| crystal | symmetry | theory | result |
|---|---|---|---|
| GeH3BrClF | Pnma | r2SCAN+rVV10 | cell volume V (Z = 4) 533.3 Å³; volume per atom 19.05 Å³ |
| Li2AgBiI6 | R3 | DFT (r2SCAN) | cell volume V (hexagonal axes) 1064 Å³; number of atoms in the cell 30; volume per atom 35.45 Å³ |
| SrCaHf2O6 | P4/mmm, #123 | DFT (PBEsol) | cell volume V 135.7 Å³; number of formula units Z 1; volume per atom 13.57 Å³ |
| NiCuIn2 | P2/m | DFT (LDA) | cell volume V 202.8 Å³; number of formula units Z 3; volume per atom 16.90 Å³ |
| zinc blende SiGe | F-43m, #216 | DFT (PBEsol) | cell volume V 170.0 Å³; number of formula units Z 4 |
| Tl3CuNb2Se12 | P21/c, #14 | r2SCAN+D4 | cell volume V (Z = 4) 1968 Å³ |
| SnSiO4 | Pmn21, #31 | DFT (PBE) | cell volume V 122.7 Å³; number of atoms in the cell 12 |
| In2GaAlN4 | I-4, #82 | SevenNet-l3i5 (machine-learned potential) | cell volume V (16 atoms) 214.8 Å³ |
| Mg3VAu12 | P4/mmm, #123 | DFT (r2SCAN) | cell volume V 276.5 Å³; number of formula units Z 1; volume per atom 17.28 Å³ |
| Sr3Sn2O7 | Cmcm, #63 | r2SCAN+rVV10 | cell volume V (48 atoms) 675.4 Å³; volume per atom 14.07 Å³ |
| IrZnGe | P4/nmm | DFT (r2SCAN) | cell volume V (Z = 2) 95.34 Å³ |
| Ti2Se | P63/mmc, #194 | optB86b-vdW | cell volume V 104.0 Å³; number of formula units Z 2; volume per atom 17.33 Å³ |
| VCo3Al2 | P4/mmm | DFT (PBEsol) | cell volume V 68.62 Å³; number of atoms in the cell 6; volume per atom 11.44 Å³ |
| BaO4Br2 | Ccce, #68 | vdW-DF-C09 | cell volume V (28 atoms) 504.4 Å³ |
| MgZrBi | P4/nmm, #129 | DFT (r2SCAN) | cell volume V 146.6 Å³; number of formula units Z 2 |
| Ag2Ge | P-1, #2 | HSEsol | cell volume V 102.5 Å³; number of atoms in the cell 6 |
| Sr2FeAlO6 | P4/mmm, #123 | r2SCAN+U | cell volume V 110.7 Å³; number of formula units Z 1; volume per atom 11.07 Å³ |
| Li4CoFeS4 | I-4, #82 | DFT (r2SCAN) | cell volume V 334.8 Å³; number of formula units Z 2; volume per atom 16.74 Å³ |
| rhombohedral CsGeBr3 | R3m | HSE06+D3 | cell volume V (hexagonal axes) 520.1 Å³; number of atoms in the cell 15; volume per atom 34.67 Å³ |
| BaCr2Nb2O9 | Cmc21, #36 | PBE+U | cell volume V 775.0 Å³; number of formula units Z 4; volume per atom 13.84 Å³ |
| Cu3In3Te4I4 | P-4, #81 | r2SCAN+rVV10 | cell volume V (14 atoms) 464.4 Å³ |
| Sn | Pm-3m, #221 | r2SCAN+D3(BJ) | cell volume V 28.00 Å³; number of atoms in the cell 1; volume per atom 28.00 Å³ |
| Sc3Si2 | P4/mbm, #127 | DFT (LDA) | cell volume V 181.8 Å³; number of atoms in the cell 10; volume per atom 18.18 Å³ |
| CuAgB2O4 | C2 | HSE06+D3 | cell volume V (Z = 2) 188.6 Å³ |